First-principles data

## RuCo (P3m1)
DFT (PBE) results
cell volume V (6 atoms): 74.48 Å³
volume per atom: 12.41 Å³

## MgMo$_{2}$Au$_{3}$ (P4/mmm)
SevenNet-l3i5 (machine-learned potential) results
unit-cell volume: 103.0 Å³
number of atoms in the cell: 6